Computed values

| Crystal | Theory | Remark | Result | measured |
|---|---|---|---|---|
| InGaP2 (112) [zincblende (110)]/ZnSnP2 (110) interface, coincidence cell 3 | r²SCAN+rVV10 with dielectric-dependent hybrid r²SCAN band edges | not checked against measurements | valence band lineup (film measured from the substrate) -0.06 eV; conduction band lineup (film measured from the substrate) 0.05 eV | - |
| Pm-3m SrTiO3(100) on F-43m GaAs(100), fit 2 | r²SCAN+rVV10 with HSE06 band edges | - | valence band lineup (film measured from the substrate) -2.67 eV; conduction band lineup (film measured from the substrate) -0.643 eV | the interface of GaAs with SrTiO3: conduction band offset 0.6 eV (GaAs's edge is the higher, film, (001) face, 298 K, type-II; from measured valence offset and band gaps; p-GaAs, XPS); the interface of SrTiO3 with GaAs: valence band offset 2.5 eV (GaAs's edge is the higher) |
| P-3m1 ZrS2(0001) on P-3m1 CaMg2As2(0001) | r²SCAN+rVV10 with HSE06 band edges | - | valence band lineup (film measured from the substrate) -1.64 eV; conduction band lineup (film measured from the substrate) -1.81 eV | - |
| P21 Te2O5(100) on P41212 TeO2(100) | r²SCAN+rVV10 with HSE06 band edges | - | valence band lineup (film measured from the substrate) -1.02 eV; conduction band lineup (film measured from the substrate) -1.81 eV | - |
| Ag2SO4 (001)/ZrS2 (0001) interface | r²SCAN+rVV10 with HSE06 band edges | - | valence band lineup (film measured from the substrate) 0.40 eV; conduction band lineup (film measured from the substrate) 1.89 eV | - |
| PbS (111)/Cu3AsS4 (010) interface | r²SCAN+rVV10 with HSE06 band edges | - | valence band lineup (film measured from the substrate) 0.90 eV | - |
| Pmc21 AlGaN2(100) [wurtzite (11-20)] on Pnma K2SO4(100) | r²SCAN+rVV10 with HSE06 band edges | - | valence band lineup (film measured from the substrate) 2.42 eV; conduction band lineup (film measured from the substrate) -0.773 eV | - |
| SrGa4O7 (100)/BeSiN2 (100) interface | r²SCAN+rVV10 with HSE06 band edges | - | valence band lineup (film measured from the substrate) 0.709 eV; conduction band lineup (film measured from the substrate) -1.42 eV | - |
| AlInN2 (110) [wurtzite (10-10)]/TlErS2 (0001) interface | r²SCAN+rVV10 with HSE06 band edges | 4f levels left out | valence band lineup (film measured from the substrate) -1.73 eV; conduction band lineup (film measured from the substrate) -1.03 eV | - |
| In2O3 (110)/BeS (110) interface | r²SCAN+rVV10 with HSE06 band edges | - | valence band lineup (film measured from the substrate) -2.17 eV; conduction band lineup (film measured from the substrate) -3.65 eV | - |
| CdF2 (110)/BaTe (100) interface | r²SCAN+rVV10 with HSE06 band edges | - | valence band lineup (film measured from the substrate) -4.36 eV; conduction band lineup (film measured from the substrate) -1.18 eV | - |
| RbErS2 (10-14)/SrF2 (110) interface, coincidence cell 2 | r²SCAN+rVV10 with HSE06 band edges | 4f levels left out | valence band lineup (film measured from the substrate) 4.81 eV; conduction band lineup (film measured from the substrate) -1.10 eV | - |
| P63/mmc BN(0001) on Fm-3m CaTe(100) | r²SCAN+rVV10 with HSE06 band edges | - | valence band lineup (film measured from the substrate) -2.14 eV; conduction band lineup (film measured from the substrate) 1.35 eV | - |
| CuGaS2 (110)/Cu2SiS3 (010) interface | r²SCAN+rVV10 with HSE06 band edges | - | valence band lineup (film measured from the substrate) -0.394 eV; conduction band lineup (film measured from the substrate) -0.717 eV | - |
| Ta3N5 (001)/BaAu2P4 (111) interface | r²SCAN+rVV10 with HSE06 band edges | - | valence band lineup (film measured from the substrate) -1.52 eV; conduction band lineup (film measured from the substrate) -0.05 eV | - |
| Ga2AsP (100) [zincblende (110)]/Ca3SnO (110) interface | r²SCAN+rVV10 with HSE06 band edges | - | valence band lineup (film measured from the substrate) -0.89 eV; conduction band lineup (film measured from the substrate) 0.63 eV | - |